Within r2SCAN+D4, rock-salt CsH (Fm-3m) is found to have a unit cell volume (Z = 4) of 250.4 Å³ and a volume per atom of 31.30 Å³.

Within GGA-PBEsol, CrV₂Ti (Fm3̄m, no. 225) is found to have a unit cell volume (16 atoms) of 209.9 Å³.

VSeBr (P2₁/m, no. 11) was studied in HSE06+D3, where its unit cell volume (Z = 2) equals 141.2 Å³.

Within GGA-PBE, Sn₉Pd₂Cs₄ (I4, no. 79) is found to have a unit cell volume of 1516 Å³ and a number of atoms in the cell of 30.

Within DFT-LDA, Cr₃N (P6₃22, no. 182) is found to have a unit cell volume (Z = 2) of 77.75 Å³.

Within PET-OMAD-S (machine-learned potential), HfNiGe (F-43m) is found to have a unit cell volume (12 atoms) of 194.4 Å³ and a volume per atom of 16.20 Å³.

Within GGA-PBE, PbZnCu₂S₄ (I4̄, no. 82) is found to have a unit cell volume (16 atoms) of 341.0 Å³.

Within r2SCAN meta-GGA, YNiIn2 (Cmcm) is found to have a unit cell volume (16 atoms) of 329.4 Å³.

FeTaSi (Pnma, no. 62) was studied in GGA-PBE, where its unit cell volume equals 161.0 Å³ and its number of formula units Z equals 4.

Cu₄PdY (R3m, no. 160) was studied in HSE06 hybrid DFT, where its unit cell volume (hexagonal axes, Z = 3) equals 276.1 Å³.

Within r2SCAN+rVV10, La₂Te₅ (Cmcm, no. 63) is found to have a unit cell volume of 901.6 Å³ and a number of atoms in the cell of 28.

AgTa (P4/mmm, no. 123) was studied in OFR2, where its unit cell volume (2 atoms) equals 33.89 Å³.

fcc Ni was studied in GGA-PBE, where its unit cell volume (4 atoms) equals 43.45 Å³.

Ca₄TiSi₄O₁₄·5H₂O (P1, no. 1) was studied in r2SCAN+rVV10, where its unit cell volume (Z = 1) equals 377.0 Å³.

Within PET-OMAD-S (machine-learned potential), Ta2NbW5 (Pmm2) is found to have a unit cell volume of 133.1 Å³ and a number of formula units Z of 1.

Within PET-OMAD-S (machine-learned potential), AlScN₂ (P3̄m1, no. 164) is found to have a unit cell volume of 116.6 Å³ and a number of formula units Z of 3.